Computed values

Within r2SCAN meta-GGA, molybdenum cobalt phosphide (MoCoP<sub>2</sub>) (P6<sub>3</sub>/mmc, no. 194) is found to have a formation energy of -0.6 eV/atom.
the Pd-Ag-Au compound PdAgAu<sub>2</sub> (P4/mmm, no. 123) was studied in r2SCAN meta-GGA, where its formation energy equals -0.1 eV/atom.
thallium silver ruthenium chloride (Tl<sub>2</sub>AgRuCl<sub>6</sub>) (C2/m, no. 12) was studied in r2SCAN+rVV10, where its formation energy equals -1.0 eV/atom.
A sheet of SiTe (P-3m1) (1 layer) was studied in PET-MAD-S 1.6 (machine-learned potential) (remark: doubtful: it includes the strain energy of another functional's geometry), where its formation energy equals 0.0 eV/atom.